Simulation summary

YFeGeH (#129)
functional: DFT (r2SCAN)
volume: 14.7 Å³/atom

SrMgTiPt2 (#119)
functional: r2SCAN+SOC
volume: 21.0 Å³/atom

In2Al2SbAs3 (#8)
functional: Hartree-Fock
volume: 28.0 Å³/atom

CuGa4AlTe8 (#111), -3% strain applied along the [001] axis
functional: hybrid DFT (HSE06)
volume: 30.0 Å³/atom